DFT results

* NiSi$_2$ (#64): DFT (r2SCAN) pressure coefficient of the highest-frequency mode 4.0 cm-1/GPa, Grüneisen parameter γ$_i$ of the highest-wavenumber mode 1.56, minimum mode Grüneisen parameter for frequencies at or above 50 cm-1 1.0, B 163 GPa
* Ni$_3$Cu (#123): DFT (r2SCAN) pressure coefficient of the highest-frequency mode 3.0 cm-1/GPa, Grüneisen parameter γ$_i$ of the highest-wavenumber mode 2.08, minimum mode Grüneisen parameter for frequencies at or above 50 cm-1 1.77, B 203 GPa
* BaAg$_2$Ge$_2$ (#139): DFT (r2SCAN) pressure coefficient of the highest-frequency mode 6.2 cm-1/GPa, Grüneisen parameter γ$_i$ of the highest-wavenumber mode 2.00, minimum mode Grüneisen parameter for frequencies at or above 50 cm-1 1.9, B 64 GPa
* Lu$_3$BiO$_3$ (#12): DFT (r2SCAN) pressure coefficient of the highest-frequency mode 6.0 cm-1/GPa, Grüneisen parameter γ$_i$ of the highest-wavenumber mode 1.20, minimum mode Grüneisen parameter for frequencies at or above 50 cm-1 0.4, B 111 GPa